Calculated properties

Ba₄Se₃Cl (I4/mmm, No. 139) was studied in r2SCAN+rVV10, where its Ba-5d N(EF) per eV per Ba atom equals 0.50, its Se-4p N(EF) per eV per Se atom equals 0.030 and its Cl-3p N(EF) per eV per Cl atom equals 0.015.

Mn₆GaGe (P4/mmm, No. 123) was studied in GGA-PBEsol (remark: not the ground state), where its theoretical band gap Eg equals 0.0 eV.

Within r2SCAN+U+rVV10, C₄H₈CrO₅ (C2/c, No. 15) is found to have an electron effective mass along [100] of 3.4 mₑ and a me*[010] of 5.1 mₑ.

B3 aluminium arsenide (structure from r2SCAN relaxation) was studied in evGW0, where its theoretical band gap Eg equals 2.6 eV. When it is measured, the band gap is 2.16 eV (298 K).

Within r²SCAN, LaScO3 (R-3) (on the lattice of LaYO3) is found to have an average nearest-neighbour interatomic distance of 2.256 Å and an average of the 6 shortest interatomic distances from the Sc site of 2.228 Å.

Within r2SCAN+rVV10, BaAs (P-62m) (at 300 K) is found to have a force from third-order IFCs as % of that from second-order IFCs at classical thermal displacements of 23, a percentage share of four-phonon interactions in the scattering of heat-conducting phonons of 7 and a Wigner coherence term as a percentage of total κL of 6.

PdSn₄S₃ (Pm, No. 6) was studied in r2SCAN+rVV10, where its average Bader volume of Pd equals 22.9 Å3, its average Bader volume of Sn equals 21.5 Å3 and its average Bader volume of S equals 24.6 Å3.

Within r2SCAN+U, calcium manganese oxide (R-3, No. 148) is found to have a distance to the convex hull of 52 meV per atom and a D_calc of 4.12 g/cm3.

L12 Mn₃Sb (Pm-3m, No. 221) was studied in r²SCAN, where its Mn-3d N(EF) per eV per Mn atom equals 0.79, its Sb-5s N(EF) per eV per Sb atom equals 0.018 and its Sb-5p N(EF) per eV per Sb atom equals 0.14.

a NiV₂S₄(100) slab (C2/m, No. 12) (S termination above S and V and, on the other side, Ni termination above S) was studied in r²SCAN, where its average surface energy equals 0.77 J/m2 and its azimuthally averaged mean surface stress (tensile > 0) equals 0.3 N/m.

Neutral Cr on the W site (14-fold site) in W₈Cr (I4/mmm, No. 139) (27-atom cell, W-rich growth conditions) was studied in r2SCAN+rVV10, where its E_form equals 0.1 eV.

Within r2SCAN+rVV10, NaPb₂NpBr₈ (P2/m, No. 10) is found to have a distance to the convex hull of 59 meV per atom, a cohesive energy per atom of 3.43 eV per atom, a D_calc of 5.24 g/cm3 and a formation energy E_f calculated with spin–orbit coupling (SOC) of -1.350 eV per atom.

Ag2CuAsS4 (I-4) was studied in r2SCAN with spin–orbit coupling (remark: The undoped crystal's own electrons and holes change the coefficient by 10 μV/K or more up to 10¹⁸ per cm³ at 600 K and up to 10¹⁹ at 900 K, and the second set's often at heavier doping and lower temperature too. Those values, of which some even have their sign reversed, hang on the gap, and on giving electrons and holes the same relaxation time. r2SCAN usually makes a gap too narrow. HSE06 gives these bands a gap of 1.34 eV), where its undoped Seebeck coefficient at room temperature equals -662 μV K⁻¹, its undoped Seebeck coefficient at 600 K equals -297 μV K⁻¹ and its undoped Seebeck coefficient at 900 K equals -177 μV K⁻¹.

BaZn(BO₃)F (P-6, No. 174) was studied in r2SCAN with HSE06 band edges (remark: only lower bounds), where its p-type pinning energy E_pin(p) − E_VBM equals 1.84 eV and its n-type doping limit below the CBM equals 1.44 eV.

CaGa₂As₂ (P6₃/mmc, No. 194) was studied in HSE06 with spin–orbit coupling, where its σa/τ (undoped, 300 K) equals 9.9e-05 ×10¹⁸ per Ω m s, its σa/τ (undoped, 600 K) equals 0.026 ×10¹⁸ per Ω m s, its σa/τ (undoped, 900 K) equals 0.23 ×10¹⁸ per Ω m s, its ratio of c-axis electrical conductivity to relaxation time at 600 K without doping equals 0.074 ×10¹⁸ per Ω m s and its ratio of c-axis electrical conductivity to relaxation time at 900 K without doping equals 0.58 ×10¹⁸ per Ω m s.

Hf₄ZrBN₄ (I4/m, No. 87) was studied in DFT-LDA, where its electronic DOS in a window of about ±0.2 eV centered on the Fermi energy equals 0.252 states/eV per atom.